Simulation summary

r2SCAN+rVV10 shifted to the HSE06 gap predicts that hexagonal La3MgAlSe7 [P6_3] has a refractive index perpendicular to the c axis at 589 nm of 2.80 and a refractive index along the c axis at 589 nm of 2.77.

r2SCAN meta-GGA predicts that V6Ni7 [R-3m] has a shortest V–V distance of 2.22 Å, a shortest Ni–Ni distance of 2.31 Å and a shortest V–Ni distance of 2.53 Å.

r2SCAN + spin-orbit coupling predicts that triclinic C15H10ClNOS2 [P-1] has a spin-splitting energy ΔE (VB) of 0.00 meV, a spin-splitting parameter α of the valence band of 0.00 eV Å, a spin splitting of the conduction band of 0.00 meV and a spin-splitting parameter α of the conduction band of 0.00 eV Å.

r2SCAN with HSE06 band edges predicts that oxygen replacing fluorine in α-aluminum trifluoride (at the defect's most favorable μ limit) has a formation energy for EF in the middle of the band gap of 1.82 eV.

r2SCAN+D3 predicts that tetragonal BaFeSi4O10 [P4/ncc] (remark: D3 may have made this false) has a formation energy of -2.9 eV atom⁻¹.

r2SCAN+D3(BJ)-ATM gives the (001) triclinic Cd2CuP2O8 surface [P-1] (13.0 Å thick) a highest spin moment of any atom of 0.698 μ_B.

r2SCAN meta-GGA predicts that tetragonal ErZnAsO [P4/nmm] has an energy separation to the next conduction band of 0.00 eV, an effective mass (holes) of 0.39 mₑ, a valence band DOS mass of 2.8 mₑ and an effective DOS Nv (T = 300 K) of 1.2e+20 per cm³.

DD-RSH-CAM gives Cl on O's site in LiNbO2 [P63/mmc] (remark: further charges may be stable) a (+/0) charge transition level above the VBM of 1.75 eV, a donor ionization energy (+/0) of 0.83 eV and an acceptor ionization energy (0/-) of 2.20 eV.

r2SCAN meta-GGA predicts that the (001) surface of V5Ge [Cmmm] (ending in V2Ge over 3 V and, on the other side, ending in 3 V over V2Ge) has an average surface energy of 2.22 J/m^2 and a mean direction-averaged surface stress (tensile positive) of 2.3 N/m.

GGA-PBEsol predicts that cubic Co3PtMn4 [Im-3m] has a volume of 12 A^3/atom.

PET-OMAD-S+D3(BJ) (machine-learned potential) predicts that CsCdCl2Br [P4/mmm] has a G_VRH of 16.47 GPa, a modulus of elasticity (Hill average) of 42.87 GPa, an elastic stiffness coefficient c11 of 68.65 GPa, an elastic stiffness coefficient c12 of 21.38 GPa, an elastic stiffness coefficient c13 of 19.07 GPa and an elastic stiffness coefficient c33 of 67.15 GPa.

r2SCAN+U gives triclinic Cs2Cu3FeF12 [P1] a convex hull distance ΔE_hull of 0.0 meV/atom and a density ρ of 4.48 g cm⁻³.

HISS gives trigonal DyFe2O6 [P-31m] a highest spin moment of any atom of 4.915 μ_B.

r2SCAN meta-GGA predicts that tetragonal La2Rh4CuP3 [P-4m2] has an imaginary part of the interband dielectric function at 3 eV of 13 and an imaginary part of the interband dielectric function at 5 eV of 8.3.

r2SCAN+rVV10 with HSE06 band edges predicts that an orthorhombic MoO3(100)/tetragonal InGaP2(100) [zincblende (110)] junction has a valence band step from InGaP2 to MoO3 of -2.95 eV and a conduction band step from InGaP2 to MoO3 of -1.53 eV.

r2SCAN meta-GGA predicts that hexagonal MgPdP [P-62m] has a density ρ of 5.75 g cm⁻³.